Computed values

| Formula | Space group | Method | Result |
|---|---|---|---|
| SrPtRuO₆ | P312, no. 149 | r2SCAN | number of electrons in occupied 5d states per Pt atom 7.4; band center ε_5d − E_F of occupied Pt states -4.38 eV; number of electrons in occupied 4d states per Ru atom 5.5; band center ε_4d − E_F of occupied Ru states -4.54 eV; number of electrons in occupied 2p states per O atom 4.9; band center ε_2p − E_F of occupied O states -3.58 eV |
| Cs₄Ag₂BiSb | Amm2, no. 38 | r2SCAN+rVV10 | number of electrons in occupied 6p states per Bi atom 4.5; VBM-referenced center of mass of the occupied Bi 6p partial DOS -0.80 eV; number of electrons in occupied 5s states per Sb atom 1.8; VBM-referenced center of mass of the occupied Sb 5s partial DOS -8.03 eV; number of electrons in occupied 5p states per Sb atom 4.5; VBM-referenced center of mass of the occupied Sb 5p partial DOS -0.88 eV |
| CsSb(SO4)2 | P212121 | r2SCAN | number of electrons in occupied 3p states per S atom 1.2; VBM-referenced center of mass of the occupied S 3p partial DOS -6.17 eV; number of electrons in occupied 2p states per O atom 4.9; VBM-referenced center of mass of the occupied O 2p partial DOS -3.04 eV |
| Ti₂Cr₄C₃As₃ | C2/c, no. 15 | r2SCAN | number of electrons in occupied 4s states per As atom 1.6; band center ε_4s − E_F of occupied As states -11.83 eV; number of electrons in occupied 4p states per As atom 3.7; band center ε_4p − E_F of occupied As states -4.02 eV |
| Cr₂Co₃Ni₃ | Pmmm, no. 47 | r2SCAN | number of electrons in occupied 3d states per Cr atom 5.1; band center ε_3d − E_F of occupied Cr states -2.74 eV; number of electrons in occupied 3d states per Co atom 7.8; band center ε_3d − E_F of occupied Co states -2.64 eV; number of electrons in occupied 3d states per Ni atom 8.8; band center ε_3d − E_F of occupied Ni states -2.33 eV |
| Ba₂PrRuO₆ | C2/m, no. 12 | r2SCAN | number of electrons in occupied 5p states per Ba atom 5.9; VBM-referenced center of mass of the occupied Ba 5p partial DOS -11.54 eV; number of electrons in occupied 5d states per Pr atom 1.5; VBM-referenced center of mass of the occupied Pr 5d partial DOS -3.05 eV; number of electrons in occupied 4d states per Ru atom 5.5; VBM-referenced center of mass of the occupied Ru 4d partial DOS -4.08 eV |
| Sc₄SiSeS₂ | P2/m, no. 10 | r2SCAN | number of electrons in occupied 3p states per S atom 4.8; band center ε_3p − E_F of occupied S states -5.30 eV |
| V3NiP4 | Pm | r2SCAN | number of electrons in occupied 3d states per V atom 4.0; band center ε_3d − E_F of occupied V states -2.22 eV; number of electrons in occupied 3d states per Ni atom 8.8; band center ε_3d − E_F of occupied Ni states -2.68 eV; number of electrons in occupied 3p states per P atom 3.7; band center ε_3p − E_F of occupied P states -4.23 eV |
| BaNi₂Zn | R3̄m, no. 166 | r2SCAN | number of electrons in occupied 5p states per Ba atom 6.0; band center ε_5p − E_F of occupied Ba states -13.91 eV; number of electrons in occupied 3d states per Ni atom 9.1; band center ε_3d − E_F of occupied Ni states -1.62 eV; number of electrons in occupied 3d states per Zn atom 10; band center ε_3d − E_F of occupied Zn states -7.24 eV |
| FeScIn₂O₆ | R3, no. 146 | r2SCAN+U | number of electrons in occupied 3d states per Fe atom 5.6; VBM-referenced center of mass of the occupied Fe 3d partial DOS -5.51 eV; number of electrons in occupied 3d states per Sc atom 1.2; VBM-referenced center of mass of the occupied Sc 3d partial DOS -2.68 eV; number of electrons in occupied 5s states per In atom 0.5; VBM-referenced center of mass of the occupied In 5s partial DOS -4.80 eV |
| FrCoTaO₂F₄ | C2, no. 5 | r2SCAN+U | number of electrons in occupied 2p states per F atom 5.7; VBM-referenced center of mass of the occupied F 2p partial DOS -4.39 eV |
| ThCu2In | P63/mmc | r2SCAN | number of electrons in occupied 5s states per In atom 1.2; band center ε_5s − E_F of occupied In states -5.90 eV; number of electrons in occupied 5p states per In atom 2.4; band center ε_5p − E_F of occupied In states -2.32 eV |
| SrMgCu | C2/m | r2SCAN | number of electrons in occupied 3d states per Cu atom 9.9; band center ε_3d − E_F of occupied Cu states -3.06 eV |
| K₂Na₃Pb | R3̄m, no. 166 | r2SCAN | number of electrons in occupied 3p states per K atom 6.0; band center ε_3p − E_F of occupied K states -15.92 eV; number of electrons in occupied 6s states per Pb atom 1.9; band center ε_6s − E_F of occupied Pb states -8.12 eV; number of electrons in occupied 6p states per Pb atom 3.6; band center ε_6p − E_F of occupied Pb states -1.14 eV |
| PbUSiO₆·H₂O | P2₁/c, no. 14 | r2SCAN | number of electrons in occupied 5f states per U atom 2.5; VBM-referenced center of mass of the occupied U 5f partial DOS -2.10 eV; number of electrons in occupied 1s states per H atom 0.3; VBM-referenced center of mass of the occupied H 1s partial DOS -7.04 eV; number of electrons in occupied 3p states per Si atom 0.9; VBM-referenced center of mass of the occupied Si 3p partial DOS -4.03 eV |
| C₃₀H₂₂Co₂N₄O₁₀ | P1̄, no. 2 | r2SCAN+rVV10 | number of electrons in occupied 2p states per N atom 3.4; VBM-referenced center of mass of the occupied N 2p partial DOS -5.22 eV; number of electrons in occupied 1s states per H atom 0.6; VBM-referenced center of mass of the occupied H 1s partial DOS -6.85 eV; number of electrons in occupied 3d states per Co atom 7.2; VBM-referenced center of mass of the occupied Co 3d partial DOS -1.77 eV |
| La₈Ir₃Au₃N | R3̄m, no. 166 | r2SCAN | number of electrons in occupied 5d states per Au atom 9.6; band center ε_5d − E_F of occupied Au states -5.05 eV; number of electrons in occupied 2p states per N atom 4.0; band center ε_2p − E_F of occupied N states -3.15 eV |
| BaAsF5 | Pbcm | r2SCAN | number of electrons in occupied 2p states per F atom 5.7; VBM-referenced center of mass of the occupied F 2p partial DOS -3.21 eV |
| Sr3Mn2TiO9 | P-3m1 | r2SCAN+U | number of electrons in occupied 3d states per Mn atom 4.8; VBM-referenced center of mass of the occupied Mn 3d partial DOS -4.22 eV; number of electrons in occupied 3d states per Ti atom 2.0; VBM-referenced center of mass of the occupied Ti 3d partial DOS -3.54 eV; number of electrons in occupied 2p states per O atom 5.1; VBM-referenced center of mass of the occupied O 2p partial DOS -2.44 eV |
| VRhPdZn | P4mm, no. 99 | r2SCAN | number of electrons in occupied 3d states per V atom 3.8; band center ε_3d − E_F of occupied V states -2.14 eV; number of electrons in occupied 4d states per Rh atom 8.4; band center ε_4d − E_F of occupied Rh states -2.99 eV; number of electrons in occupied 4d states per Pd atom 9.4; band center ε_4d − E_F of occupied Pd states -3.52 eV |
| LaZn₂Al₂ | I4/mmm, no. 139 | r2SCAN | number of electrons in occupied 3p states per Al atom 2.7; band center ε_3p − E_F of occupied Al states -2.55 eV |
| MgPdAgZn | F-43m | r2SCAN | number of electrons in occupied 4d states per Pd atom 9.6; band center ε_4d − E_F of occupied Pd states -3.10 eV; number of electrons in occupied 4d states per Ag atom 9.9; band center ε_4d − E_F of occupied Ag states -5.50 eV; number of electrons in occupied 3d states per Zn atom 10; band center ε_3d − E_F of occupied Zn states -7.51 eV |
| LaMg2MnH8 | P-3m1 | r2SCAN | number of electrons in occupied 1s states per H atom 1.3; VBM-referenced center of mass of the occupied H 1s partial DOS -4.35 eV |
| Cs₃ZnI₅ | Pnma, no. 62 | r2SCAN+rVV10 | number of electrons in occupied 5p states per Cs atom 6.0; VBM-referenced center of mass of the occupied Cs 5p partial DOS -7.29 eV; number of electrons in occupied 3d states per Zn atom 10; VBM-referenced center of mass of the occupied Zn 3d partial DOS -6.12 eV; number of electrons in occupied 5p states per I atom 5.7; VBM-referenced center of mass of the occupied I 5p partial DOS -1.07 eV |
| RbPrS₂ | R3̄m, no. 166 | r2SCAN+rVV10 | number of electrons in occupied 4p states per Rb atom 6.0; VBM-referenced center of mass of the occupied Rb 4p partial DOS -9.88 eV; number of electrons in occupied 5d states per Pr atom 1.8; number of electrons in occupied 3p states per S atom 4.9; VBM-referenced center of mass of the occupied S 3p partial DOS -1.16 eV |
| Rb3Cd2MnF9 | P-3m1 | r2SCAN+U | number of electrons in occupied 4p states per Rb atom 6.0; VBM-referenced center of mass of the occupied Rb 4p partial DOS -9.93 eV; number of electrons in occupied 4d states per Cd atom 9.9; VBM-referenced center of mass of the occupied Cd 4d partial DOS -7.12 eV; number of electrons in occupied 3d states per Mn atom 5.1; VBM-referenced center of mass of the occupied Mn 3d partial DOS -1.81 eV |
| YAgSnCl₆ | P3̄1c, no. 163 | r2SCAN+rVV10 | number of electrons in occupied 4d states per Ag atom 9.9; VBM-referenced center of mass of the occupied Ag 4d partial DOS -1.92 eV; number of electrons in occupied 4d states per Y atom 1.6; number of electrons in occupied 5s states per Sn atom 2.0; VBM-referenced center of mass of the occupied Sn 5s partial DOS -4.82 eV; number of electrons in occupied 5p states per Sn atom 1.2 |
| Cs2TlFeF6 | Fm-3m | r2SCAN+U | number of electrons in occupied 5p states per Cs atom 5.9; VBM-referenced center of mass of the occupied Cs 5p partial DOS -6.51 eV; number of electrons in occupied 6s states per Tl atom 1.8; VBM-referenced center of mass of the occupied Tl 6s partial DOS -2.22 eV; number of electrons in occupied 6p states per Tl atom 0.4; VBM-referenced center of mass of the occupied Tl 6p partial DOS -4.32 eV |
| AuSb2Se | Pmmm | r2SCAN | number of electrons in occupied 5d states per Au atom 9.6; band center ε_5d − E_F of occupied Au states -4.81 eV; number of electrons in occupied 5s states per Sb atom 1.9; band center ε_5s − E_F of occupied Sb states -9.21 eV; number of electrons in occupied 5p states per Sb atom 3.1; band center ε_5p − E_F of occupied Sb states -3.66 eV |
| SnGe₂Cl₆ | C2/c, no. 15 | r2SCAN+rVV10 | number of electrons in occupied 5s states per Sn atom 1.9; VBM-referenced center of mass of the occupied Sn 5s partial DOS -4.23 eV; number of electrons in occupied 5p states per Sn atom 1.4; number of electrons in occupied 4s states per Ge atom 1.9; VBM-referenced center of mass of the occupied Ge 4s partial DOS -5.69 eV; number of electrons in occupied 4p states per Ge atom 1.6 |
| MgNi6In8 | R-3 | r2SCAN | number of electrons in occupied 3d states per Ni atom 9.0; band center ε_3d − E_F of occupied Ni states -1.71 eV; number of electrons in occupied 5s states per In atom 1.1; band center ε_5s − E_F of occupied In states -6.08 eV; number of electrons in occupied 5p states per In atom 2.3; band center ε_5p − E_F of occupied In states -3.49 eV |
| K3Cr(OH)6 | R-3c | r2SCAN+U | number of electrons in occupied 3p states per K atom 6.0; VBM-referenced center of mass of the occupied K 3p partial DOS -12.36 eV; number of electrons in occupied 3d states per Cr atom 4.0; VBM-referenced center of mass of the occupied Cr 3d partial DOS -1.62 eV; number of electrons in occupied 2p states per O atom 5.1; VBM-referenced center of mass of the occupied O 2p partial DOS -3.09 eV |